Computed values

At the r2SCAN level, intermetallic Ag3Zn4Al4 (P-1) shows a reflectivity at 450 nm of 73 %, a reflectivity at 550 nm of 79 %, a reflectivity at 633 nm of 83 % and a reflectivity at 650 nm of 83 %.
According to r2SCAN, the gold niobium sulfide AuNbS2 (P63/mmc) has a reflectivity at 450 nm of 33 %, a reflectivity at 550 nm of 39 %, a reflectivity at 633 nm of 42 % and a reflectivity at 650 nm of 43 %.